rVV10 run on In2N (R-3m), same cell size and shape as Sc2N (remark: without LO-TO splitting) finished: highest optical phonon frequency at Γ = 301 cm-1
r2SCAN+rVV10 run on Tl5InO4 (C2/m) finished: average volume per atom = 19.9 Å^3/atom
r2SCAN run on CaEuPb2 (P4/mmm) finished: ε2 at 3 eV excluding the intraband (Drude) term = 9.7, ε2 at 5 eV excluding the intraband (Drude) term = 7.0
HSE06 run on Li3SbO4 (P2/c), Li vacancy (V_Li), Wyck. 2f, x/a = 0.5, y/b = 0.89, z/c = 0.25 (remark: further charges may be stable) finished: charge-state transition level (0/-) referenced to the VBM = 1.00 eV, charge-state transition level (0/-) under the CBM = 4.15 eV
r2SCAN run on La4Zn2InAl (R-3m) finished: ε2 at 3 eV excluding the intraband (Drude) term = 9.7, ε2 at 5 eV excluding the intraband (Drude) term = 5.7
HSE06 run on ZnHg2SSe2 (P3m1) finished: N(E) within ~0.2 eV of EF = 0.299 states/eV per atom
HSE06 run on Ba3(AsO4)2 (R-3m), Si dopant on an As site (Si_As) finished: charge-state transition level (0/-) referenced to the VBM = 1.42 eV, charge-state transition level (0/-) under the CBM = 4.86 eV
r2SCAN run on (111) Pd5B2 surface (C2/c) finished: work function Φ = 4.48 eV
r2SCAN with hybrid band edges run on amorphous Ho0.7Ti0.3O1.2N0.3 on GaN (remark: a learned potential made the glass; 4f levels left out) finished: hole barrier height = 0.167 eV
r2SCAN run on Eu3Ga8 (Immm) finished: ε2 at 3 eV excluding the intraband (Drude) term = 15, ε2 at 5 eV excluding the intraband (Drude) term = 7.3
r2SCAN+U run on FrRa2Cr2F11 (I4/mmm) finished: shortest Cr–F distance = 1.91 Å, shortest Ra–F distance = 2.84 Å, shortest Fr–F distance = 3.19 Å
r2SCAN run on VNi2Pt2 (C2/c) finished: magnetic moment per atom = 0.00 Bohr magnetons per atom
r2SCAN run on TaVPd14 (P4/mmm) finished: modulus of the V atomic spin moment with SO coupling = 1.40 μ_B
r2SCAN+rVV10 run on InGaSe3 (Cmc21), sheet, 2 layers finished: cleaving energy = 0.27 J/m^2
r2SCAN run on Mg4Ag2Au4InHg (P2/m) finished: incompressibility = 88 GPa
r2SCAN run on Cd3PbSe4 (Pmmm) finished: N(E) within ~0.2 eV of EF = 0.094 states/eV per atom
r2SCAN+rVV10 run on Mg(CH2N5)2·4H2O (P-1) finished: CBM effective mass = 4.30 m₀
r2SCAN+rVV10 run on RbK2InSb2 (Ibam) finished: EFG Vzz (Sb) = -23.9 ×10²¹ V/m², electric field gradient asymmetry η at the antimony nucleus = 0.28, Sb quadrupolar coupling magnitude = 314 MHz, Sb NQR frequency ν_NQR (highest line) = 92.7 MHz
r2SCAN run on CaSc4Pt5 (P4/mmm) (remark: metallic, and in good metals electrons carry most of the heat) finished: bulk modulus divided by modulus of rigidity = 2.76, longitudinal sound velocity = 4.13 km/s, shear wave velocity = 2.04 km/s, Debye velocity = 2.29 km/s, Debye temp. = 258 K, amorphous limit of the lattice thermal conductivity = 0.66 W/m-K
r2SCAN run on 4H-SiC, N dopant on a C site neighboring a Si vacancy (N_C–V_Si) (remark: N_C–v_Si can rearrange into a lower defect; v_Si(-4) may not be converged; v_Si can rearrange into a lower defect) finished: association energy for N_C[+] + V_Si[4-] → (N_C–V_Si)[3-] (isolated defects minus complex) = 3.46 eV
r2SCAN run on melt-quenched amorphous Sc–O (40 at.% Sc and 60 at.% O), P dopant on a Sc site (P_Sc), site-averaged (remark: the same calculation in HSE06 failed its lab check; a learned potential made the glass) finished: charge-state transition level (2+/+) referenced to the VBM = 3.75 eV, charge-state transition level (+/0) referenced to the VBM = 1.99 eV, charge-state transition level (0/-) referenced to the VBM = 3.95 eV, charge-state transition level (2+/0) referenced to the VBM = 2.87 eV
r2SCAN+rVV10 with HSE06 band edges run on Sr5Al2Sb6 (Pnma), Sn dopant on a Sb site (Sn_Sb), crystallographic site 4c, frac. coords. [0.5, 0.25, 0.91] finished: ZPL (e⁻ capture at q = 0) = 1.01 eV, lattice relaxation energy for electron capture by the 0 charge state = 0.18 eV, mean phonon energy Eph for capture of an electron by the 0 charge state = 16 meV, lower-bound Huang-Rhys factor for capture of an electron by the defect with charge 0 = 10.7, classical barrier for nonradiative electron capture in the 0 charge state = 0.98 eV, PL band maximum ħω_max for radiative capture of a CBM electron in charge state 0 = 0.83 eV
r2SCAN+DMFT at 600 K with a fixed double counting, paramagnetic run on NiRhTe4 (P21/c), double counting: fixed, bands: r2scan, kelvin: 600 finished: PM-state E_gap (DMFT) = 0.0 eV, maximum single-axis long-lived local moment of the paramagnetic phase from DMFT = 0.34 μ_B, largest instantaneous local magnetic moment along one axis from DMFT = 1.16 μ_B
r2SCAN run on Co3Ga3Ge (R-3m) finished: ε2 at 0.5 eV excluding the intraband (Drude) term = 33, ε2 at 0.75 eV excluding the intraband (Drude) term = 15, ε2 at 1 eV excluding the intraband (Drude) term = 17, ε2 at 1.25 eV excluding the intraband (Drude) term = 17, ε2 at 1.5 eV excluding the intraband (Drude) term = 18, ε2 at 2 eV excluding the intraband (Drude) term = 13
rVV10 run on WMo3S8 (P-6m2), +2.25% shear strain between [1-100] and [0001] finished: minimum optical phonon frequency ω_min at the Γ point (imaginary modes negative) = 15.80 cm-1
SevenNet-l3i5 (machine-learned potential) run on Pt2Pd5 (C2/m) finished: average volume per atom = 15.5 Å^3/atom
a fit to the RPA's screening (on r2SCAN's bands) run on orthorhombic NbO(PO4) (Pnma) finished: reciprocal screening length = 1.24 Å⁻¹
r2SCAN+rVV10 run on Hg2SO4 (P2/c) (remark: without LO-TO splitting) finished: highest optical phonon frequency at Γ = 1184 cm-1
r2SCAN+rVV10 with HSE06 band edges run on NbSe2Cl2 (P-1), H interstitial defect (H_i) finished: ZPL (e⁻ capture at q = 0) = 1.05 eV, lattice relaxation energy for electron capture by the 0 charge state = 0.30 eV, mean phonon energy Eph for capture of an electron by the 0 charge state = 40 meV, lower-bound Huang-Rhys factor for capture of an electron by the defect with charge 0 = 7.4, classical barrier for nonradiative electron capture in the 0 charge state = 0.47 eV, PL band maximum ħω_max for radiative capture of a CBM electron in charge state 0 = 0.75 eV
GFN1-xTB (tight binding) run on SiGe (R-3m) finished: average volume per atom = 23.0 Å^3/atom
r2SCAN+rVV10 run on melt-quenched amorphous Ge–Sb–Te (22.2 at.% Ge, 22.2 at.% Sb and 55.6 at.% Te) (remark: a learned potential made the glass) finished: dens. = 5.69 g cm⁻³
r2SCAN run on BaPd2P3 (P21/c) finished: EFG Vzz (Ba) = -13.7 ×10²¹ V/m², electric field gradient asymmetry η at the barium nucleus = 0.20, Ba quadrupolar coupling magnitude = 78.5 MHz, Ba NQR frequency ν_NQR (highest line) = 39.5 MHz